compound; space group; system; method; remark; result
BiGa2S4; P4/nnc; -; r2SCAN; -; "volumetric mass density 4.52 g/cm^3; E_hull (compound itself excluded from the hull) -34 meV per atom; cohesive energy per atom 3.52 eV per atom"
Cs₂MgI₂Cl₂; I4/mmm; -2.25% uniaxial strain along [100]; LDA; -; "lowest optical phonon frequency at Γ (imaginary shown as negative) 36.40 cm-1; average electronic part of the relative permittivity 3.488; isotropically averaged refractive index n(λ → ∞) 1.868"
Ti₂NbMo; Cmcm; -; r2SCAN; -; compression modulus 154 GPa
CuSbS₂; Pnma; -; r2SCAN+rVV10 shifted to the HSE06 gap; -; "a-axis refractive index at 589 nm 4.65; index of refraction along b at a wavelength of 589 nm 4.89; c-axis refractive index at 589 nm 4.12"
HfB2O5; P21/c; -; r2SCAN; -; "average Bader charge of Hf 2.78 e; average Bader charge of B 2.44 e; average Bader charge of O -1.53 e"
Rh₂AuZn₈; C2/m; -; r2SCAN; -; "partial DOS of Rh 4d states at EF per eV and Rh atom 0.29; partial DOS of Au 5d states at EF per eV and Au atom 0.048; partial DOS of Zn 3d states at EF per eV and Zn atom 0.006"
MgPd4PtSb; P4/mmm; 121Sb Mössbauer spectrum; r2SCAN; -; "isomer shift at Sb nuclei (InSb standard) 1.74 mm/s; Sb quadrupole coupling constant 1.25 mm/s; Vzz(Sb) -2.85 ×10²¹ V/m²; Sb-site field-gradient asymmetry parameter 0.00"
Sr₄PSe₂Cl; I4/mmm; -; r2SCAN+rVV10 shifted to the HSE06 gap; -; "computed absorption edge offset above Eg 0.08 eV; direct absorption edge (α = 10 μm⁻¹) 2.95 eV; α_dir(589 nm) 1.3 per μm; theoretical maximum power conversion efficiency of a 0.5 μm thick solar cell from direct absorption 19.8 %"
La₃Mg₇Pt₄; C2/m; -; r2SCAN; -; g(EF) 0.62 per eV per atom
Cs₂CuBr₄; Pnma; -; r2SCAN+rVV10; -; "phonon contribution to the Helmholtz free energy (T = 50 K) 13 meV per atom; phonon contribution to the Helmholtz free energy (T = 100 K) 2 meV per atom; phonon contribution to the Helmholtz free energy (T = 200 K) -36 meV per atom; phonon contribution to the Helmholtz free energy (T = 298 K) -86 meV per atom; phonon contribution to the Helmholtz free energy (T = 600 K) -282 meV per atom; phonon contribution to the Helmholtz free energy (T = 1000 K) -602 meV per atom"
TiNb₃V₈; P3m1; -; r2SCAN; -; "superconducting pairing gap 0.68 meV; relative variation of the superconducting energy gap Δ 36 %; superconducting London penetration depth 100 nm; coherence length 31 nm; electronic heat capacity coefficient renormalised by electron-phonon coupling 56 mJ/(K² mol of formula units); total DOS at the Fermi level (both spins) 1.19 per eV per atom"
Ru₃Pt; R-3m; -; r2SCAN; -; volume per atom 14.0 Å³ per atom
Y₂MgPd₄Ge₃; P-4m2; -; r2SCAN; -; "CIE 1976 lightness 75; CIELAB a* 2; CIELAB b* 10; chroma (C*ab) 11"
Ti₉Se₂ (100) (Pbam) contact to Dy₂O₃ (110) (Ia-3); -; -; r2SCAN+rVV10 with HSE06 band edges; "this method failed a lab check: a barrier's change between two metals on one substrate; 4f levels left out"; "n-type Schottky barrier height 1.07 eV; p-type Schottky barrier height 4.42 eV"
V₂Pt₂Se₅Te₃; P3m1; on the lattice of Ta2Pt2Se5Te3; rVV10; -; "spin polarization P close to the Fermi level 61.53 %; highest spin magnetic moment among all atomic sites 1.494 μ_B"
cubic SrGeO₃; -; -; r2SCAN; -; "single-axis rms displacement u_rms (Sr, 0 K) 0.037 Å; single-axis rms displacement u_rms (Ge, 0 K) 0.032 Å; single-axis rms displacement u_rms (O, 0 K) 0.057 Å"
SmRh (111) (Pm-3m) on top of Te₂O₅ (10-1) (P2₁), fit 2; -; -; r2SCAN+rVV10; this method failed a lab check: work of separation; ideal work of separation 4.92 J m⁻²
Zr2InN; P63/mmc; +1% biaxial strain in the (11-20) plane; r2SCAN; -; lowest optical phonon frequency at Γ (imaginary shown as negative) 63.45 cm-1
Sr₂TaN₃; Cmc2₁; hole carriers; HSE06+SOC; -; "maximum PF/τ at 300 K 12 ×10¹⁰ W/(m K² s); maximum PF/τ at 600 K 19 ×10¹⁰ W/(m K² s); maximum PF/τ at 900 K 21 ×10¹⁰ W/(m K² s)"
NiAu2F8; C2; -; HSE06; -; maximum magnitude of the atomic-sphere moment μ(Ni) 1.76 μ_B
MgLu₂TiO₆(11-20) surface; R-3; 10.9 Å film; MACE-MPA-0 (machine-learned potential); -; surface energy per unit area 0.98 J m⁻²
Au₃Cd; Pm-3m; -; r2SCAN, harmonic; -; "upper limit of the r2SCAN phonon spectrum 145 cm-1; ω_min at cell-doubling q-points (r2SCAN, negative if imaginary) 47 cm-1; upper-to-lower edge frequency ratio of the lowest phonon band gap (r2SCAN, 1 if no gap) 1; square root of the one-axis MSD of gold atoms at 0 K calculated with the r²SCAN functional 0.03734 Å; r2SCAN Au-projected mean phonon frequency ⟨ω⟩ 73 cm-1; mean force constant of Au (r2SCAN) 73 N/m"
HfZrO4; Pc; Al on Hf's site next to La on Hf's site, an ordered alloy; r2SCAN; the host may rearrange around Al_Hf–La_Hf(0); E_bind for Al_Hf× + La_Hf× → (Al_Hf-La_Hf)× (isolated defects minus complex) 1.23 eV
Sc3MoB7; Cmcm; -; r2SCAN; -; "ε2 at 0.5 eV excluding the intraband (Drude) term 57; ε2 at 0.75 eV excluding the intraband (Drude) term 27; ε2 at 1 eV excluding the intraband (Drude) term 29; ε2 at 1.25 eV excluding the intraband (Drude) term 24; ε2 at 1.5 eV excluding the intraband (Drude) term 17; ε2 at 2 eV excluding the intraband (Drude) term 16"